| Crystal | Space group | Case | Functional | Remark | Result | measured |
|---|---|---|---|---|---|---|
| Ba2InAsO6 | Fm-3m | - | r²SCAN | - | net spin moment 0.00 Bohr magnetons per atom | - |
| Sc2GeTe4 | C2/m | neutral Sc vacancy, Sc-rich | r2SCAN+rVV10 | - | defect formation enthalpy ΔH$_{f}$ 4.45 eV | - |
| RbMn(PO4)2 | P-1 | - | r2SCAN+U | - | Bader partial charge averaged over Rb sites 0.91 e; Bader partial charge averaged over Mn sites 2.14 e; Bader partial charge averaged over P sites 3.87 e; Bader partial charge averaged over O sites -1.35 e | - |
| TiAl(101)/Ta-terminated Ta$_{2}$AlC(0001) stack | - | - | r2SCAN+rVV10 | this method failed its lab check | W$_{sep}$ 4.63 J m-2; work of adhesion (capped at twice the metal surface energy) 4.09 J m-2; contact angle 0 ° | - |
| monoclinic MoSSe | P2$_{1}$/m | - | r2SCAN+rVV10 | - | atomic volume 19.7 Å³/atom | - |
| CdIn2GeAs4 | I-42m | Cd on In's site, in the growth that favours it most | r2SCAN+rVV10 with HSE06 band edges | - | formation energy (charge 0, Fermi level at VBM) 0.63 eV; formation energy (charge -1, Fermi level at VBM) 0.65 eV | - |
| C8H10F3N3O4 | P1 | - | r2SCAN+rVV10 | - | formation energy relative to the convex hull 197 meV atom⁻¹; atomization energy per atom 4.72 eV atom⁻¹; ρ$_{calc}$ 1.76 g/cm³ | - |
| wurtzite-kesterite ZnAg$_{2}$SiS$_{4}$ | - | point defect P$_\text{Si}$ | r2SCAN with HSE06 band edges | further charges may be stable | full width at half maximum of the emission band at 300 K for hole capture at charge -1 0.44 eV | - |
| hexagonal Pd$_{2}$ScCaAs$_{2}$ | P6$_{3}$/mmc | - | r²SCAN | - | ε$_{1}$ at 633 nm 8.4; Im(ε) at 633 nm 9.7 | - |
| CdO | P63/mmc | - | HSE06 | - | theoretical direct band gap 1.39 eV; theoretical SOC-corrected band gap 1.09 eV | CdO (Fm-3m): optical gap 2.5 eV; CdO (rocksalt, Fm-3m): smallest direct gap 2.3 eV (optical band gap) |
| thenardite-type Cd$_{2}$SiO$_{4}$ | - | - | r²SCAN | - | Frohlich constant for electrons 1.68; electron polaron stabilization energy 90 meV; electron polaron mass 0.43 m0; α$_{h}$ 4.26; hole polaron stabilization energy 240 meV; effective mass of the hole polaron 6.1 m0 | - |
| zavaritskite (BiOF) | P4/nmm | - | r²SCAN | - | ρ$_{calc}$ 9.31 g/cm³; signed distance to the hull of all other phases (positive above) -23 meV atom⁻¹; atomization energy per atom 3.94 eV atom⁻¹ | density 9.1 g/cm³ (E0_1 type) |
| hexagonal Zn$_{3}$Ag$_{2}$Ac | P6/mmm | - | r²SCAN | - | Zn NQCC (absolute value) 8.75 MHz; highest Zn NQR frequency 2.60 MHz | - |
| orthorhombic MoZrB$_{2}$ | Amm2 | - | r²SCAN | - | stiffness matrix element C$_{44}$ 198 GPa; stiffness matrix element C$_{55}$ 185 GPa; stiffness matrix element C$_{66}$ 215 GPa | - |
| NiCrO4·H2O | C2/c | - | r2SCAN+U | - | atomic volume 10.5 Å³/atom | - |
| Li4Yb(BO3)2 | Pnnm | - | r²SCAN | - | electron occupation of the 5d subshell per ytterbium atom 0.9; DOS-weighted average of E − E$_{F}$ over occupied Yb 5d states -8.06 eV; electron occupation of the 4f subshell per ytterbium atom 13.8; DOS-weighted average of E − E$_{F}$ over occupied Yb 4f states -0.13 eV; electron occupation of the 2p subshell per boron atom 1.1; DOS-weighted average of E − E$_{F}$ over occupied B 2p states -9.32 eV | - |